DFT results

Task: estimate the r²SCAN+rVV10 result for a-Si66H34 (density 1.916 g/cm³) (remark: a learned potential made the glass).
Answer: Young's modulus 61.977 GPa, mean coordination 3.988, mean bond length 2.346 Å, formation energy 0.201 eV/atom and pressure 1.005 GPa

Task: estimate the r²SCAN+rVV10 result for a-B35C28N25H12 (density 3.049 g/cm³) (remark: a learned potential made the glass).
Answer: Young's modulus 541.182 GPa, mean coordination 3.892, mean bond length 1.545 Å, formation energy -0.131 eV/atom and pressure 26.625 GPa